| formula | space group | case | method | remark | energy of the lowest unoccupied surface state below the CBM [eV] | isotropic surface stress f (tensile positive) [N/m] |
|---|---|---|---|---|---|---|
| La5Nb2O12 | C2/m | (100) surface, ending in 2 La over 4 O | DFT (r2SCAN) | The ionisation energy lies outside the usual range, so it may be wrong | 0.29 | 0.2 |
| (100) tetragonal BaGe2P2 surface | No. 105 | outermost layer a half layer of Ba, subsurface Ge | DFT (r2SCAN) | - | 0.30 | -0.6 |
| (10-10) trigonal Hf2(CN2)N2 surface | No. 164 | outermost layer a half layer of CN2, subsurface HfN | DFT (r2SCAN) | - | 0.68 | 1.2 |
| (010) orthorhombic Nd2NCl3 surface | No. 60 | outermost layer 0.5 Cl (out of NCl), subsurface Nd, Cl, NCl0.5 (out of NCl) and Cl | DFT (r2SCAN) | 4f levels left out | 0.26 | 0.2 |